Simulation summary

We ran r2SCAN+D3 on rocksalt TmAs and found that its unit cell volume is 183.8 Å³ and its number of atoms in the cell is 8.
When Mg₂ScZn₆ [P6/mmm] is calculated with r²SCAN, the unit cell volume (Z = 1) is 150.1 Å³.
When Mo3O5 [C2/c] is calculated with r2SCAN+U, the unit cell volume is 1133 Å³ and the number of formula units Z is 12.
When Ti₂WC₃ [Immm] is calculated with r²SCAN, the unit cell volume is 121.4 Å³ and the number of formula units Z is 2.
When Ti₅Ni₆Al [Immm] is calculated with r²SCAN, the unit cell volume (24 atoms) is 312.8 Å³.
We ran r²SCAN on YNiGe₂ [Cmcm] and found that its unit cell volume is 281.4 Å³ and its number of atoms in the cell is 16.
When AgScF₄ [R-3m] is calculated with r²SCAN, the unit cell volume (hexagonal axes) is 235.2 Å³ and the number of atoms in the cell is 18.
We ran PET-MAD-S 1.6 (machine-learned potential) on Ca₂TeO [P4/mmm] and found that its unit cell volume is 98.03 Å³ and its number of atoms in the cell is 4.
We ran SevenNet-0 (machine-learned potential) on NbMo₃ [P4/mmm] and found that its unit cell volume (4 atoms) is 65.76 Å³ and its volume per atom is 16.44 Å³.
We ran r²SCAN on SnGeSi₄ [P2/m] and found that its unit cell volume (Z = 4) is 560.4 Å³.
When Cs3K2AgSb2 [R-3m] is calculated with MACE-MPA-0 (machine-learned potential), the unit cell volume (hexagonal axes) is 1015 Å³ and the number of atoms in the cell is 24.
When zinc-blende BeSe [F-43m] is calculated with SCAN+rVV10, the unit cell volume (8 atoms) is 136.3 Å³.